| formula | space group | theory | r2SCAN overall share of conduction-band-edge spins along a single axis [%] | r2SCAN VBM valley splitting [meV] |
|---|---|---|---|---|
| BiMgSeI3 | P3m1 | r2SCAN with spin-orbit coupling | 50 | 0.000 |